Task: estimate the r2SCAN+rVV10 result for Rb₁₂O₃Br₅ in P6̄2m, #189.
Answer: total magnetic moment 0.00 μB per formula unit

Task: estimate the rev-vdW-DF2 result for Pb7PtI16 in C2/m.
Answer: total magnetic moment 0.00 μB per formula unit

Task: estimate the r2SCAN+U result for the sodium iron oxide NaFe₅O₈ in C2/m, #12.
Answer: total magnetic moment 5.00 μB per formula unit

Task: estimate the r2SCAN result for the bismuth osmium tantalum oxide Bi₃OsTa₁₂O₃₆ in Cm, #8 (remark: the magnetic order is undecided).
Answer: total magnetic moment 5.00 μB per formula unit

Q: What does LDA give for the Mn-Al-Zn compound Mn₂AlZn in P4/mmm, #123 (remark: other calculations of this phase find no net moment)?
A: The total magnetic moment is 4.30 μB per formula unit.

Task: estimate the HSE06 result for InGaAsP in R3m, #160.
Answer: total magnetic moment 0.00 μB per formula unit

Q: What does r2SCAN give for the Sc-Fe-Al compound ScFe₄Al₈ in I4/mmm, #139?
A: The total magnetic moment is 6.66 μB per formula unit.

Q: What does optB86b-vdW give for the lutetium iron oxide LuFe₂O₄ in R3̄m, #166 (remark: in its own antiferromagnetic order)?
A: The total magnetic moment is 0.00 μB per formula unit.

Task: estimate the PBEsol result for the Ta-Co compound Ta₅Co in P2/m, #10 (remark: another spin order may be lower).
Answer: total magnetic moment 0.57 μB per formula unit

Q: What does r2SCAN+rVV10 give for CsCl-type TlBr in Pm3̄m, #221?
A: The total magnetic moment is 0.00 μB per formula unit.

Task: estimate the PBE result for the titanium copper boride Ti₅Cu₇B₈ in Pmmm, #47.
Answer: total magnetic moment 0.00 μB per formula unit

Task: estimate the HSE06 result for the Cr-Ru-Co-Al compound CrRuCo₄Al₂ in R3̄m, #166 (remark: doubtful: the cell isn't fully relaxed; another spin order may be lower).
Answer: total magnetic moment 10.76 μB per formula unit

Task: estimate the BLYP result for AuBe5-type ZrNi₅ in F4̄3m, #216.
Answer: total magnetic moment 0.62 μB per formula unit

Task: estimate the PBE result for the magnesium cadmium tungsten nitride MgCdW₃N₆ in R3, #146.
Answer: total magnetic moment 0.00 μB per formula unit

Q: What does r2SCAN give for Sr3Cu2Sc2O5S2 in I4/mmm?
A: The total magnetic moment is 0.00 μB per formula unit.

Q: What does HSE06 give for the magnesium beryllium sulfide Mg₃BeS₄ in I4̄2m, #121?
A: The total magnetic moment is 0.00 μB per formula unit.